Simulation summary

LaYO3 [Ibca]
functional: r2SCAN+rVV10
adhesion energy per unit area on Al(111) calculated with r2SCAN+rVV10: 1.20 J m⁻²